OsSeS in Pca2$_1$
functional: r2SCAN
volume of the conventional unit cell (12 atoms): 196.1 Å³

Ag$_2$MgBa in R$\bar{3}$m
functional: MACE-MPA-0 (machine-learned potential)
volume of the conventional unit cell (hexagonal axes, 12 atoms): 355.2 Å³

Cd$_4$SSe$_2$Te in R3m
functional: PET-MAD-S 1.6 (machine-learned potential)
conventional cell volume (hexagonal axes): 562.7 Å³
number of formula units Z: 3

SnMn$_7$ in Amm2
functional: r2SCAN
volume of the conventional unit cell (16 atoms): 253.8 Å³

HfPd$_{23}$Sr$_8$O$_{32}$ in I$\bar{4}$m2
functional: r2SCAN
unit-cell volume: 1614 Å³
number of atoms in the cell: 128
volume per atom: 12.61 Å³

Rh3Pb2S2 in R-3m
functional: r2SCAN
unit cell volume (hexagonal axes, Z = 3): 400.4 Å³
volume per atom: 19.07 Å³

Pd$_7$LaAs$_2$ in I4/mmm
functional: r2SCAN
conventional cell volume (Z = 2): 351.9 Å³
volume per atom: 17.60 Å³

bcc rubidium
functional: r2SCAN
cell volume V (2 atoms): 189.4 Å³

VNbC$_2$ in R$\bar{3}$m
functional: r2SCAN
volume of the unit cell (hexagonal axes, Z = 3): 121.3 Å³

TlFeSe2 in C2/m
functional: r²SCAN+rVV10
unit cell volume (16 atoms): 414.7 Å³
volume per atom: 25.92 Å³

Tl$_8$Ge$_5$O$_{14}$ in R$\bar{3}$c
functional: r2SCAN
unit cell volume (hexagonal axes, Z = 6): 3211 Å³

HgCdSeTe in Pm
functional: Stillinger-Weber (force field)
unit cell volume: 246.3 Å³
number of formula units Z: 2

fluorite-type bismuth tetroxide
functional: r2SCAN
volume of the unit cell (12 atoms): 161.9 Å³

Ba$_3$Na$_5$KO$_6$ in P2$_1$/m
functional: PBE0
unit cell volume (Z = 2): 528.9 Å³

AgNi$_6$Sb in P$\bar{6}$m2
functional: SevenNet-l3i5 (machine-learned potential)
unit cell volume (Z = 1): 101.5 Å³
volume per atom: 12.69 Å³

GaHg$_2$AgTe$_4$ in Pc
functional: r²SCAN+rVV10
unit cell volume: 517.4 Å³
number of formula units Z: 2